Calculated properties

[HSE06 hybrid DFT] tetragonal Sm2SbO2 [I4/mmm, no. 139]: cell volume (10 atoms) = 207.8 Å³, volume per atom = 20.78 Å³
[HSE06 hybrid DFT] CsPbSb [Cmc21]: cell volume (12 atoms) = 524.6 Å³
[HSE06 hybrid DFT] tetragonal LaNi2C4 [I41/amd, no. 141]: cell volume = 314.1 Å³, number of formula units Z = 4
[DFT (PBEsol)] A15 tantalum metal: cell volume (8 atoms) = 145.1 Å³, volume per atom = 18.14 Å³
[r2SCAN meta-GGA] Hf2Mo3Si4 [P21/c]: cell volume (Z = 2) = 276.9 Å³
[r2SCAN+rVV10] herbertsmithite (Cu3Zn(OH)6Cl2): cell volume (hexagonal axes, Z = 3) = 558.9 Å³, volume per atom = 10.35 Å³
[DFT-LDA] monoclinic CaAgGaTe3 [Cm, no. 8]: cell volume (Z = 2) = 395.7 Å³, volume per atom = 32.97 Å³
[r2SCAN+rVV10] orthorhombic Ca2SnSe4 [Cmmm, no. 65]: cell volume = 394.5 Å³, number of formula units Z = 2, volume per atom = 28.18 Å³
[DFT (PBEsol)] cubic TaMo3 [Fm-3m, no. 225]: cell volume = 253.1 Å³, number of formula units Z = 4
[HSE12s] tetragonal Ta4RhNi [I422, no. 97]: cell volume (12 atoms) = 193.3 Å³
[r2SCAN+rVV10] orthorhombic Rb2LiCuCl4 [Fddd, no. 70]: cell volume = 1656 Å³, number of atoms in the cell = 64, volume per atom = 25.87 Å³
[r2SCAN-L] trigonal dithallium telluride [P-3m1, no. 164]: cell volume (3 atoms) = 111.9 Å³
[DFT (PBEsol)] monoclinic AgAu5O4 [C2/m, no. 12]: cell volume (Z = 2) = 320.0 Å³
[PET-OMat-S (machine-learned potential)] tetragonal BaVNiSb2 [I-4m2, no. 119]: cell volume = 253.2 Å³, number of atoms in the cell = 10
[rVV10] trigonal HfNbSe2Te2 [P-3m1, no. 164]: cell volume (Z = 1) = 159.7 Å³
[r2SCAN meta-GGA] monoclinic CaMg3GeN4 [Cm, no. 8]: cell volume = 229.9 Å³, number of formula units Z = 2
[r2SCAN meta-GGA] KCaP [P63/mmc]: cell volume = 151.4 Å³, number of atoms in the cell = 6
[r2SCAN meta-GGA] cubic Na3YHg4 [Im-3m, no. 229]: cell volume = 396.0 Å³, number of atoms in the cell = 16
[HSE06 hybrid DFT] PbMgS2 [Pmmn]: cell volume = 183.9 Å³, number of formula units Z = 2
[HSE06+D3] Zr2Se3S3 [Pm]: cell volume = 172.1 Å³, number of formula units Z = 1, volume per atom = 21.51 Å³
[r2SCAN+rVV10] MgTiSb2O6 [R3]: cell volume (hexagonal axes) = 448.8 Å³, number of atoms in the cell = 30
[PET-OMat-S (machine-learned potential)] orthorhombic magnesium tantalate [Cmmm, no. 65]: cell volume (36 atoms) = 425.0 Å³, volume per atom = 11.81 Å³
[DFT (PBE)] orthorhombic VNbTe5 [Amm2, no. 38]: cell volume (14 atoms) = 491.5 Å³
[DFT (PBEsol)] trigonal Co2NiAl3 [P3m1, no. 156]: cell volume = 74.20 Å³, number of formula units Z = 1
[DFT (PBEsol)] cubic HfRuCoZn [F-43m, no. 216]: cell volume = 224.3 Å³, number of atoms in the cell = 16
[PET-OMat-S (machine-learned potential)] tetragonal In2PAs [I-42d, no. 122]: cell volume = 447.8 Å³, number of formula units Z = 4
[WC] Pt7Si4 [P-6m2]: cell volume (11 atoms) = 170.0 Å³
[r2SCAN+U] trigonal Cu2AlCrO4 [P-3m1, no. 164]: cell volume = 82.96 Å³, number of atoms in the cell = 8, volume per atom = 10.37 Å³
[DFT (PBEsol)] InAg3 [Fm-3m]: cell volume (16 atoms) = 285.1 Å³
[PET-OMat-S (machine-learned potential)] orthorhombic CoAgPtNiAl4 [Pmmm, no. 47]: cell volume = 109.2 Å³, number of atoms in the cell = 8, volume per atom = 13.65 Å³
[r2SCAN+SOC] orthorhombic Rh5Pb3 [Cmmm, no. 65]: cell volume (Z = 2) = 274.1 Å³
[r2SCAN+rVV10] half-Heusler YNiBi [F-43m]: cell volume = 264.8 Å³, number of formula units Z = 4